First-principles data

Within r2SCAN with HSE06 band edges, the point defect Sr_{Ba} in Ba5SrO6 (C2/m) (4g site at (0, 0.34, 0), under growth conditions most favorable to the defect) is found to have a formation energy with Fermi level in mid gap of -0.05 eV.

Within r2SCAN+rVV10 with HSE06 band edges, the point defect V_{O} in TiSnO3 (I4/m) (8h site at (0.05, 0.76, 0), under the most favorable growth conditions for the defect) (remark: further charges may be stable; By its imaginary polar vibration the perfect crystal would distort at 0 K, and these numbers are for the undistorted form) is found to have a formation energy with Fermi level in mid gap of 0.89 eV.

The point defect Re_{W} in WMoSe2S2 (P-6m2) (in the growth environment that most promotes this defect) was studied in r2SCAN+rVV10 with HSE06 band edges, where its formation energy with Fermi level in mid gap equals 0.95 eV.

Within r2SCAN+rVV10 with HSE06 band edges, the point defect V_{Te} in Zn3BeTe4 (P-43m) (in the growth environment that most promotes this defect) (remark: further charges may be stable) is found to have a formation energy with Fermi level in mid gap of 2.64 eV.

The point defect In_{Si} in diamond cubic Si (Fd-3m) (in the growth environment that most promotes this defect) was studied in r2SCAN with HSE06 band edges (remark: further charges may be stable), where its formation energy with Fermi level in mid gap equals 1.45 eV.

Within r2SCAN with HSE06 band edges, the point defect S_{As} in monoclinic ZnAs2 (4e position (0.07, 0.74, 0.89), grown under conditions most conducive to this defect) is found to have a formation energy with Fermi level in mid gap of 1.55 eV.

Within r2SCAN with HSE06 band edges, the point defect Ba_{Sr} in BaSrCu2Se2F2 (P4mm) (in the growth environment that most promotes this defect) is found to have a formation energy with Fermi level in mid gap of 0.19 eV.

The point defect V_{Cu} in CuNb13O33 (C2/m) (in the growth environment that most promotes this defect) was studied in r2SCAN with HSE06 band edges (remark: further charges may be stable; By its imaginary polar vibration the perfect crystal would distort at 0 K, and these numbers are for the undistorted form), where its formation energy with Fermi level in mid gap equals 0.27 eV.

Within r2SCAN with HSE06 band edges, the point defect F_{O} in brannerite-type CdV2O6 (Wyckoff position 4i (0.33, 0, 0.87), at the chemical potential limit that most favours the defect) (remark: further charges may be stable) is found to have a formation energy with Fermi level in mid gap of -0.39 eV.

Within r2SCAN+rVV10 with HSE06 band edges, the point defect Se_{Br} in K8At5Br3 (R-3m) (in the growth environment that most promotes this defect) (remark: further charges may be stable) is found to have a formation energy with Fermi level in mid gap of 0.69 eV.

Within r2SCAN with HSE06 band edges, O vacancy in theta-Al2O3 (C2/m) (site 4i at 0.16 0 0.61, in the growth that favours it most) (remark: further charges may be stable) is found to have a formation energy with Fermi level in mid gap of 1.23 eV.

Within r2SCAN+rVV10 with HSE06 band edges, the point defect Li_{Be} in MgBeSn2As4 (I-4) (in the growth environment that most promotes this defect) is found to have a formation energy with Fermi level in mid gap of 0.41 eV.

O vacancy in Y2MoO3(SeO3)3 (P-1) (site 2i at 0.04 0.19 0.39, in the growth that favours it most) was studied in r2SCAN with HSE06 band edges (remark: further charges may be stable), where its formation energy with Fermi level in mid gap equals 1.86 eV.

The point defect V_{Al} in TiFeIrAl (F-43m) (in the growth environment that most promotes this defect) was studied in r2SCAN with HSE06 band edges, where its formation energy with Fermi level in mid gap equals 2.65 eV.

Within r2SCAN with HSE06 band edges, the point defect Pm_{Hg} in Cu2HgSiTeS3 (Cm) (in the growth environment that most promotes this defect) is found to have a formation energy with Fermi level in mid gap of 0.46 eV.

The point defect B_{Sn} in Ba3Sn2 (P4_32_12) (in the growth environment that most promotes this defect) was studied in r2SCAN with HSE06 band edges, where its formation energy with Fermi level in mid gap equals 3.44 eV.

O vacancy in GeO (Pca21) (in the growth that favours it most) was studied in r2SCAN+rVV10 with HSE06 band edges (remark: further charges may be stable), where its formation energy with Fermi level in mid gap equals 1.42 eV.

Within r2SCAN with HSE06 band edges, As on S's site in PtS (P42/m) (in the growth that favours it most) (remark: further charges may be stable) is found to have a formation energy with Fermi level in mid gap of 1.02 eV.

Within r2SCAN+rVV10 with HSE06 band edges, Ba vacancy in Ba2YGaTe5 (Cmc21) (site 4a at 0 0.13 0.36, in the growth that favours it most) (remark: further charges may be stable) is found to have a formation energy with Fermi level in mid gap of 1.75 eV.

Se on Zn's site in Mg3ZnSe4 (P-43m) (in the growth that favours it most) was studied in r2SCAN+rVV10 with HSE06 band edges, where its formation energy with Fermi level in mid gap equals 1.69 eV.

Within r2SCAN with HSE06 band edges, the point defect V_{Sr} in Sr3SbBO3 (P6_3/mmc) (2b position, fractional coordinates 0, 0, 0.25, optimal growth conditions for forming the defect) (remark: further charges may be stable) is found to have a formation energy with Fermi level in mid gap of 0.93 eV.

Mg on Be's site in MgBe2S3 (Cc) (site 4a at 0.5 0.24 0.99, in the growth that favours it most) was studied in r2SCAN with HSE06 band edges, where its formation energy with Fermi level in mid gap equals 0.29 eV.

Within r2SCAN with HSE06 band edges, the point defect Li_{Mg} in BaMg5As4 (P-3m1) (1b position, fractional coordinates 0, 0, 0.5, optimal growth conditions for forming the defect) is found to have a formation energy with Fermi level in mid gap of 0.07 eV.

Within r2SCAN with HSE06 band edges, the point defect C_{O} in Li4SeO5 (C2/c) (8f position, fractional coordinates 0.09, 0.18, 0.93, synthesis conditions most favouring the defect) (remark: further charges may be stable) is found to have a formation energy with Fermi level in mid gap of 6.61 eV.